RuHfPb2O6 (P4/mmm, #123) by PBE => volume of the conventional unit cell 136.0 Å³, number of formula units Z 1, volume per atom 13.60 Å³
GaSr3Ge3 (C2/m, #12) by r²SCAN => volume of the conventional unit cell 751.5 Å³, number of formula units Z 4, volume per atom 26.84 Å³
W6GaAl (Pm-3) by PBEsol => volume of the conventional unit cell (8 atoms) 121.6 Å³, volume per atom 15.20 Å³
inverse Heusler Fe2CoSi (F-43m) by r²SCAN => volume of the conventional unit cell (16 atoms) 172.4 Å³, volume per atom 10.77 Å³
Au2Na3 (R-3c, #167) by r²SCAN => volume of the conventional unit cell (hexagonal axes, 30 atoms) 694.5 Å³, volume per atom 23.15 Å³
Ti2V2Si3Ge (Fmm2) by PBEsol => volume of the conventional unit cell (32 atoms) 446.7 Å³
Zn2Au5Mg (I4/mmm, #139) by vdW-DF3-opt2 => volume of the conventional unit cell 263.9 Å³, number of atoms in the cell 16, volume per atom 16.49 Å³
MnFeRu2 (Ama2) by PBEsol => volume of the conventional unit cell (Z = 4) 191.7 Å³, volume per atom 11.98 Å³